First-principles data

formula & space group & method & remark & result \\
\hline
Fe2GeO4 & Fd-3m & revPBE+D3 & D3 may have made this false & volume of the conventional unit cell 597.5 Å³; number of atoms in the cell 56; volume per atom 10.67 Å³ \\
Ag$_3$BiO$_6$ & Cmmm & SevenNet-l3i5 (machine-learned potential) & - & unit-cell volume 283.0 Å³; number of formula units Z 2 \\
Tl$_2$CdGeS$_4$ & I$\bar{4}$2m & LDA & - & volume of the conventional unit cell 370.1 Å³; number of atoms in the cell 16 \\
Fe$_2$Rh & Cmmm & r²SCAN & - & unit cell volume (12 atoms) 154.3 Å³ \\